First-principles data

We ran DFT-LDA on the (100) surface of KMnTe2 in I-4m2 (10.7 Å film) (remark: doubtful: it includes the strain energy of another functional's geometry) and found that its surface energy is 0.4 J/m².

We ran r2SCAN meta-GGA on the (130) surface of ThTc2Al10 in Cmcm and found that its surface energy is 1.7 J/m².

We ran r2SCAN meta-GGA on the (011) surface of YAlC in Cmcm and found that its surface energy is 1.4 J/m².

We ran r2SCAN meta-GGA on the (10-14) surface of La8YGa7O24 in R-3 and found that its surface energy is 1.2 J/m².

We ran r2SCAN+SOC on the (11-20) surface of GeSi₆C in R3m (3.7 Å slab) and found that its surface energy is 1.0 J/m².

When the (31-3) surface of Co₂Ge₃ in C2/c is calculated with r2SCAN meta-GGA, the surface energy is 1.3 J/m².

When the (10-10) surface of LaRuIn in P-62m (12.9 Å slab) is calculated with HSE06 hybrid DFT (remark: doubtful: it includes the strain energy of another functional's geometry), the surface energy is 0.9 J/m².

We ran r2SCAN+rVV10 on the (1-11) surface of C₁₆H₁₂NiO₁₂ in P-1 (terminated by H₂O (out of H₂O₂), with a half-occupied layer of H, O (out of H₂O₂) and H₂O beneath) and found that its surface energy is 0.2 J/m².

When the (31-1) surface of AgAu2In3O6 in C2/m is calculated with r2SCAN+rVV10, the surface energy is 1.0 J/m².

We ran r2SCAN meta-GGA on the (21-30) surface of Ta₅Ge₃B in P6₃/mcm and found that its surface energy is 2.1 J/m².

We ran r2SCAN meta-GGA on the (031) surface of LiB₆C in Amm2 (remark: may be polar) and found that its surface energy is 3.0 J/m².

We ran r2SCAN+rVV10 on the (10-13) surface of Cs₃Eu₂F₉ in P-3m1 (remark: perhaps lowered by a distortion) and found that its surface energy is 0.3 J/m².

We ran r2SCAN+U on the (111) surface of columbite-type NiV2O6 in Pbcn and found that its surface energy is 0.8 J/m².

We ran r2SCAN meta-GGA on the (100) surface of CuZn₂Au₃Si₂Te₈ in P2 (remark: may be polar) and found that its surface energy is 0.2 J/m².

We ran r2SCAN meta-GGA on the (101) surface of UCu2Si2 in I4/mmm (ending in half a plane of U over Cu) and found that its surface energy is 1.8 J/m².

We ran r2SCAN meta-GGA on the (001) surface of HfAu in P4/nmm (Au-terminated, with Hf beneath) and found that its surface energy is 1.5 J/m².

When the (10-11) surface of ZnAlSbTe in R3m is calculated with r2SCAN meta-GGA (remark: may be polar), the surface energy is 0.7 J/m².

We ran r2SCAN+rVV10 on the (213) surface of ZrTiO4 in I-4m2 and found that its surface energy is 1.2 J/m².

We ran r2SCAN meta-GGA on the (001) surface of Ni3Bi2S2 in C2/m (no spin) and found that its surface energy is 0.2 J/m².

When the (101) surface of chalcopyrite InGaP₂ (terminated by a half-occupied layer of P, with In beneath) is calculated with r2SCAN meta-GGA, the surface energy is 1.0 J/m².

When the (310) surface of GaAl₂N₃ in Cmc2₁ is calculated with r2SCAN meta-GGA, the surface energy is 2.2 J/m².

We ran r2SCAN+rVV10 on the (10-2) surface of Ag₂Ti₂VO₆(PO₄) in P2₁ and found that its surface energy is 0.9 J/m².

When the (103) surface of La₃InTe₂ in Immm is calculated with r2SCAN meta-GGA, the surface energy is 0.6 J/m².

We ran r2SCAN meta-GGA on the (10-10) surface of PdNi5 in P-62m (15.1 Å film) (remark: doubtful: it includes the strain energy of another functional's geometry) and found that its surface energy is 2.2 J/m².